We ran PET-OMAD-S (machine-learned potential) on B3N2P (I-4m2) and found that its bulk modulus is 260 GPa.
When TaHfC (R3m) is calculated with PET-OMAD-S (machine-learned potential), the elastic constant C44 is 16.35 GPa, the Poisson's ratio (Hill average) is 0.394, the longitudinal speed of sound in a polycrystal is 3.963 km/s, the transverse speed of sound in a polycrystal is 1.656 km/s and the elastic Debye temperature is 227.2 K.
Measurements on Cs2SeCl6 (Fm-3m) find a = 10.28 Å (K2PtCl6 type (J1_1)). We ran DFT-PBEsol on Cs2SeCl6 (Fm-3m) and found that its density is 3.440 g/cm³, its mean distance to the nearest neighbour is 2.679 Å, its lattice constant a is 10.25 Å and its mean distance from the Se site to its 6 nearest neighbours is 2.408 Å.
When Sr2PbO3 (C2) is calculated with r2SCAN+rVV10, the density is 6.86 g/cm³, the energy above competing phases is 20 meV/atom and the cohesive energy is 5.02 eV/atom.
We ran r2SCAN+rVV10 on PbCsBr2Cl (P4/mmm) and found that its energy of formation is -1.57 eV/atom.
When CoPtO2 (R-3m) is calculated with r2SCAN, for the best-conducting or the mean polarisation, the energy of the lowest plasmon for the best-conducting or the mean polarisation is 5.24 eV.
When D022 Al3Ti (I4/mmm) is calculated with WC, the density of states within about 0.2 eV of the Fermi level is 0.432 states/eV per atom and the mean Fermi velocity is 4.631 10⁵ m/s.
When TlNaSe2 (I-42d) is calculated with HSEsol, the computed band gap is 1.53 eV.
When Cs2NbO3F (Cmc21) is calculated with r2SCAN+rVV10, the energy of formation is -2.81 eV/atom.
We ran r2SCAN+U on FeNiY2O6 (P21/c) and found that its density is 5.87 g/cm³, its energy above competing phases is 12 meV/atom and its states at Fermi level is 0.12 per eV per atom.
We ran DFT-r2SCAN on VN (I41md) and found that its net moment is 0.00 μB/atom.
We ran DFT-PBEsol on AlInO3 (R3m) (-1.5% biaxial strain in the (0001) plane) and found that its lowest optical phonon at the zone centre (negative if imaginary) is 179.7 cm⁻¹, its mean lattice thermal conductivity at 300 K is 30.62 W/(m K), its lattice thermal conductivity across the c axis at 300 K is 33.63 W/(m K), its lattice thermal conductivity along the c axis at 300 K is 24.60 W/(m K) and its mean lattice thermal conductivity at 300 K with a single isotope of each element is 30.68 W/(m K).
When BeZnSeTe (R3m) (-3% biaxial strain in the (0001) plane) is calculated with PBEsol on HSE06 bands+SOC, the electron mobility at 300 K (mean over directions) is 919.2 cm²/(V s), the electron mobility at 300 K (in the strained plane, on average) is 859.7 cm²/(V s), the electron mobility at 300 K (normal to the strained plane) is 1038 cm²/(V s), the hole mobility at 300 K (mean over directions) is 318.2 cm²/(V s), the hole mobility at 300 K (in the strained plane, on average) is 421.4 cm²/(V s) and the hole mobility at 300 K (normal to the strained plane) is 111.8 cm²/(V s).
When Ba2CuHgO4 (P4/mmm) is calculated with r2SCAN+rVV10, the net moment is 0.00 μB/atom.
We ran a switching path (energies and Berry phases in r2SCAN+rVV10) on KNbOBr4 (C2) and found that its ideal switching field is 6.4 MV/cm.
We ran DFT-r2SCAN on ZnNiMgGe (F-43m) and found that its density is 6.45 g/cm³, its cohesive energy is 2.95 eV/atom and its states at Fermi level is 0.317 per eV per atom.